HSE06 with spin-orbit coupling where it matters, at 300 K run on CaFe2O4-type strontium indate, carriers: electrons finished: conduction-band DOS effective mass from HSE06 = 0.27 m_0